DFT results

## TaNbC (P3m1)
DFT-PBEsol results
unit cell volume (Z = 1): 41.15 Å³